{"compound": "La2In3Ga", "space_group": "Pmm2", "method": "DFT (r2SCAN)", "zz component of the Ga electric-field-gradient tensor in its principal axis system [×10²¹ V/m²]": -1.48, "Ga quadrupolar asymmetry parameter ηQ": 0.63, "magnitude of the Ga quadrupole coupling constant [MHz]": 6.11, "highest Ga NQR frequency [MHz]": 3.25}
{"compound": "hexagonal BaRhZn", "space_group": "P-6m2", "method": "DFT (r2SCAN)", "zz component of the Zn electric-field-gradient tensor in its principal axis system [×10²¹ V/m²]": 8.41, "Zn quadrupolar asymmetry parameter ηQ": 0.00, "magnitude of the Zn quadrupole coupling constant [MHz]": 24.8, "highest Zn NQR frequency [MHz]": 7.44}
{"compound": "AgPd4Se8", "space_group": "F-43m", "method": "DFT (r2SCAN)", "zz component of the Ag electric-field-gradient tensor in its principal axis system [×10²¹ V/m²]": 0.00}
{"compound": "Ba2SrIn2", "space_group": "C2/m", "method": "DFT (r2SCAN)", "zz component of the Sr electric-field-gradient tensor in its principal axis system [×10²¹ V/m²]": -1.87, "Sr quadrupolar asymmetry parameter ηQ": 0.46, "magnitude of the Sr quadrupole coupling constant [MHz]": 13.8, "highest Sr NQR frequency [MHz]": 2.26}
{"compound": "rhombohedral Au4CaY3", "space_group": "R-3m", "method": "DFT (r2SCAN)", "zz component of the Ca electric-field-gradient tensor in its principal axis system [×10²¹ V/m²]": 0.14, "Ca quadrupolar asymmetry parameter ηQ": 0.00, "magnitude of the Ca quadrupole coupling constant [MHz]": 0.135, "highest Ca NQR frequency [MHz]": 0.029}
{"compound": "hexagonal Mo4RhZr9", "space_group": "P6_3/mmc", "method": "DFT (r2SCAN)", "zz component of the Rh electric-field-gradient tensor in its principal axis system [×10²¹ V/m²]": 13.2, "Rh quadrupolar asymmetry parameter ηQ": 0.00}
{"compound": "orthorhombic Ba2FeO5Sc", "space_group": "Cmc2_1", "method": "r2SCAN+U", "zz component of the Fe electric-field-gradient tensor in its principal axis system [×10²¹ V/m²]": 6.12, "Fe quadrupolar asymmetry parameter ηQ": 0.22, "zz component of the Sc electric-field-gradient tensor in its principal axis system [×10²¹ V/m²]": 3.95, "Sc quadrupolar asymmetry parameter ηQ": 0.04, "magnitude of the Sc quadrupole coupling constant [MHz]": 21.0, "highest Sc NQR frequency [MHz]": 4.50}
{"compound": "hexagonal CuSmSn", "space_group": "P6_3/mmc", "method": "DFT (r2SCAN)", "zz component of the Cu electric-field-gradient tensor in its principal axis system [×10²¹ V/m²]": 5.00, "Cu quadrupolar asymmetry parameter ηQ": 0.00, "magnitude of the Cu quadrupole coupling constant [MHz]": 26.6, "highest Cu NQR frequency [MHz]": 13.3, "zz component of the Sn electric-field-gradient tensor in its principal axis system [×10²¹ V/m²]": 1.44, "Sn quadrupolar asymmetry parameter ηQ": 0.00}
{"compound": "hexagonal F2OSeSm2", "space_group": "P6_3/m", "method": "DFT (r2SCAN)", "zz component of the O electric-field-gradient tensor in its principal axis system [×10²¹ V/m²]": 1.29, "O quadrupolar asymmetry parameter ηQ": 0.13, "magnitude of the O quadrupole coupling constant [MHz]": 0.797, "highest O NQR frequency [MHz]": 0.238, "zz component of the Se electric-field-gradient tensor in its principal axis system [×10²¹ V/m²]": -5.00, "Se quadrupolar asymmetry parameter ηQ": 0.68}
{"compound": "orthorhombic Fe10V2Y", "space_group": "Immm", "method": "DFT (r2SCAN)", "zz component of the Y electric-field-gradient tensor in its principal axis system [×10²¹ V/m²]": 2.49, "Y quadrupolar asymmetry parameter ηQ": 0.15, "zz component of the V electric-field-gradient tensor in its principal axis system [×10²¹ V/m²]": 3.25, "V quadrupolar asymmetry parameter ηQ": 0.95, "magnitude of the V quadrupole coupling constant [MHz]": 4.09, "highest V NQR frequency [MHz]": 0.792}
{"compound": "KTaBr6", "space_group": "F-43m", "method": "r2SCAN+rVV10", "zz component of the K electric-field-gradient tensor in its principal axis system [×10²¹ V/m²]": 0.00, "zz component of the Ta electric-field-gradient tensor in its principal axis system [×10²¹ V/m²]": 0.00, "zz component of the Br electric-field-gradient tensor in its principal axis system [×10²¹ V/m²]": 19.1, "Br quadrupolar asymmetry parameter ηQ": 0.38, "magnitude of the Br quadrupole coupling constant [MHz]": 142, "highest Br NQR frequency [MHz]": 72.9}
{"compound": "tetragonal BaCaO6Zr2", "space_group": "P4/mmm", "method": "DFT (r2SCAN)", "zz component of the Ba electric-field-gradient tensor in its principal axis system [×10²¹ V/m²]": 0.78, "Ba quadrupolar asymmetry parameter ηQ": 0.00, "magnitude of the Ba quadrupole coupling constant [MHz]": 4.43, "highest Ba NQR frequency [MHz]": 2.21, "zz component of the Ca electric-field-gradient tensor in its principal axis system [×10²¹ V/m²]": -0.116, "Ca quadrupolar asymmetry parameter ηQ": 0.00}
{"compound": "monoclinic CsSiTe3Tl", "space_group": "C2/m", "method": "r2SCAN+rVV10", "zz component of the Cs electric-field-gradient tensor in its principal axis system [×10²¹ V/m²]": 5.01, "Cs quadrupolar asymmetry parameter ηQ": 0.32, "magnitude of the Cs quadrupole coupling constant [MHz]": 0.415, "highest Cs NQR frequency [MHz]": 0.088, "zz component of the Tl electric-field-gradient tensor in its principal axis system [×10²¹ V/m²]": 14.6, "Tl quadrupolar asymmetry parameter ηQ": 0.69}
{"compound": "BeTe", "space_group": "P-3m1", "method": "r2SCAN+rVV10", "zz component of the Be electric-field-gradient tensor in its principal axis system [×10²¹ V/m²]": 0.057, "Be quadrupolar asymmetry parameter ηQ": 0.00, "magnitude of the Be quadrupole coupling constant [MHz]": 0.073, "highest Be NQR frequency [MHz]": 0.036, "zz component of the Te electric-field-gradient tensor in its principal axis system [×10²¹ V/m²]": 2.81, "Te quadrupolar asymmetry parameter ηQ": 0.00}
{"compound": "orthorhombic Ge3Y4Zn", "space_group": "Pmm2", "method": "DFT (r2SCAN)", "zz component of the Zn electric-field-gradient tensor in its principal axis system [×10²¹ V/m²]": 1.81, "Zn quadrupolar asymmetry parameter ηQ": 0.91, "magnitude of the Zn quadrupole coupling constant [MHz]": 5.33, "highest Zn NQR frequency [MHz]": 1.43}
{"compound": "hexagonal CaSc2Zn6", "space_group": "P6/mmm", "method": "DFT (r2SCAN)", "zz component of the Ca electric-field-gradient tensor in its principal axis system [×10²¹ V/m²]": 0.03, "zz component of the Sc electric-field-gradient tensor in its principal axis system [×10²¹ V/m²]": -1.46, "Sc quadrupolar asymmetry parameter ηQ": 0.00, "magnitude of the Sc quadrupole coupling constant [MHz]": 7.76, "highest Sc NQR frequency [MHz]": 1.66, "zz component of the Zn electric-field-gradient tensor in its principal axis system [×10²¹ V/m²]": 7.89}
{"compound": "orthorhombic Ag5La6Sn", "space_group": "Immm", "method": "DFT (r2SCAN)", "zz component of the Sn electric-field-gradient tensor in its principal axis system [×10²¹ V/m²]": 1.80, "Sn quadrupolar asymmetry parameter ηQ": 0.91}
{"compound": "monoclinic CuLi3Np2S6", "space_group": "C2/m", "method": "DFT (r2SCAN)", "zz component of the Cu electric-field-gradient tensor in its principal axis system [×10²¹ V/m²]": 0.65, "Cu quadrupolar asymmetry parameter ηQ": 0.18, "magnitude of the Cu quadrupole coupling constant [MHz]": 3.46, "highest Cu NQR frequency [MHz]": 1.74}
{"compound": "tetragonal AsS2SiZr2", "space_group": "P-4m2", "method": "DFT (r2SCAN)", "zz component of the Zr electric-field-gradient tensor in its principal axis system [×10²¹ V/m²]": 2.56, "Zr quadrupolar asymmetry parameter ηQ": 0.37, "magnitude of the Zr quadrupole coupling constant [MHz]": 10.9, "highest Zr NQR frequency [MHz]": 3.19, "zz component of the Si electric-field-gradient tensor in its principal axis system [×10²¹ V/m²]": -6.51, "Si quadrupolar asymmetry parameter ηQ": 0.00}
{"compound": "monoclinic AsLa6S2Te3", "space_group": "C2/m", "method": "r2SCAN+rVV10", "zz component of the As electric-field-gradient tensor in its principal axis system [×10²¹ V/m²]": 0.57, "As quadrupolar asymmetry parameter ηQ": 0.05, "magnitude of the As quadrupole coupling constant [MHz]": 4.32, "highest As NQR frequency [MHz]": 2.16, "zz component of the S electric-field-gradient tensor in its principal axis system [×10²¹ V/m²]": 0.12, "S quadrupolar asymmetry parameter ηQ": 0.36}
{"compound": "tetragonal Cu2GaInNi2Ti2", "space_group": "P-4m2", "method": "DFT (r2SCAN)", "zz component of the Ga electric-field-gradient tensor in its principal axis system [×10²¹ V/m²]": 1.06, "Ga quadrupolar asymmetry parameter ηQ": 0.00, "magnitude of the Ga quadrupole coupling constant [MHz]": 4.39, "highest Ga NQR frequency [MHz]": 2.19}
{"compound": "tetragonal La5RhZn4", "space_group": "P4/mmm", "method": "DFT (r2SCAN)", "zz component of the Rh electric-field-gradient tensor in its principal axis system [×10²¹ V/m²]": -1.89, "Rh quadrupolar asymmetry parameter ηQ": 0.00}
{"compound": "orthorhombic Co2Ir2Rh", "space_group": "Cmmm", "method": "DFT (r2SCAN)", "zz component of the Co electric-field-gradient tensor in its principal axis system [×10²¹ V/m²]": -3.08, "Co quadrupolar asymmetry parameter ηQ": 0.07, "magnitude of the Co quadrupole coupling constant [MHz]": 31.2, "highest Co NQR frequency [MHz]": 6.69, "zz component of the Rh electric-field-gradient tensor in its principal axis system [×10²¹ V/m²]": -0.92}
{"compound": "VP2H8Br6", "space_group": "I4/m", "method": "r2SCAN+rVV10", "zz component of the V electric-field-gradient tensor in its principal axis system [×10²¹ V/m²]": 5.85, "V quadrupolar asymmetry parameter ηQ": 0.00, "magnitude of the V quadrupole coupling constant [MHz]": 7.36, "highest V NQR frequency [MHz]": 1.58, "zz component of the P electric-field-gradient tensor in its principal axis system [×10²¹ V/m²]": 0.078, "P quadrupolar asymmetry parameter ηQ": 0.00}